First-principles data

| Crystal | Space group | System | Method | Remark | Result |
|---|---|---|---|---|---|
| Ag12TeO7 | R-3 | - | r2SCAN meta-GGA | - | mean net atomic charge of Ag from Bader analysis 0.40 e; mean net atomic charge of Te from Bader analysis 3.29 e; mean net atomic charge of O from Bader analysis -1.15 e |
| K$_2$NaSbSeS$_3$ | Cm, monoclinic | start: r²SCAN | GW (G0W0@r²SCAN) | - | calculated energy band gap 3.86 eV |
| BaSrPbO$_4$ | Cmcm, orthorhombic | - | r2SCAN meta-GGA | - | magnitude of C$_Q$(Sr) 46.4 MHz; position of the highest-frequency peak in the strontium NQR spectrum 7.74 MHz; Pb-site V$_{zz}$ -14.1 ×10²¹ V/m²; Pb quadrupolar asymmetry parameter η$_Q$ 0.02 |
| RuIrGa$_2$ | P4/mmm, tetragonal | - | r2SCAN meta-GGA | - | free-carrier plasma frequency 6.37 eV; RMS Fermi velocity 8.13 ×10⁵ m/s; λ × ρ$_0$ 10.7 ×10⁻¹⁶ Ω m²; smallest intraband plasma frequency 6.08 eV; largest intraband plasma frequency 6.51 eV; resistivity scaling figure of merit ρλ for the best axis 9.92 ×10⁻¹⁶ Ω m² |
| InOF | Pmmn, orthorhombic | - | r²SCAN+rVV10 | - | In–O nearest-neighbor distance 2.11 Å; In–F nearest-neighbor distance 2.14 Å |
| NpAl$_3$ | Pm-3m, cubic | - | r2SCAN meta-GGA | - | magnetization M 0.00 μB per atom |
| Ir$_4$Sn$_3$Si | Pm, monoclinic | - | r2SCAN meta-GGA | - | density of states at the Fermi level with spin-orbit coupling 0.39 per eV per atom |
| Zn$_2$Mn(PO$_4$)$_2$ | P2$_1$/c, monoclinic | at 300 K | r²SCAN+U | - | lattice thermal conductivity κ$_L$ in the a direction 2.3 W/m-K; b-direction phonon thermal conductivity k$_{ph}$ 1.6 W/m-K; lattice thermal conductivity along [001] 2.2 W/m-K |
| CaTiTeO$_6$ | P-31c, trigonal | - | r2SCAN meta-GGA | - | E$_{form}$ -2.44 eV per atom |
| C$_3$H$_7$N$_3$O$_3$S | P2$_1$/c, monoclinic | - | r²SCAN+rVV10 | - | ΔE$_{hull}$ 194 meV/atom; cohesive energy (E$_{coh}$) 4.30 eV per atom; calculated density 1.71 g/cc |
| RbP$_4$N$_7$ | Pnma, orthorhombic | - | r2SCAN meta-GGA | - | P–N nearest-neighbor distance 1.57 Å; Rb–N nearest-neighbor distance 2.95 Å |
| GeSiAs$_2$ | R3m, rhombohedral | - | HSE06 with spin-orbit coupling where it matters, at 300 K | - | valence-band DOS effective mass m$_d$* from HSE06 0.39 mₑ |
| MgZn$_2$ | C2/c, monoclinic | +0.5% biaxial strain in the (001) plane | r2SCAN meta-GGA | - | electronic density of states near the Fermi level (within about 0.2 eV) 0.246 states/eV per atom |
| Nd$_2$MoO$_4$(SeO$_3$)$_2$ | P-1, triclinic | - | r2SCAN meta-GGA | - | energy separation between the two highest valence bands 0.00 eV |
| KNaBa2Br6 | R3 | -1.5% biaxial strain in the (0001) plane | r²SCAN+SOC | - | elastic strain energy 1.179 meV/atom; mean in-plane stress (negative in compression) -0.317 GPa |
| Al (110)/NdGaO$_3$ (001) | - | - | r²SCAN+rVV10 | this method failed a lab check: work of separation | W$_{sep}$ 1.87 J/m2 |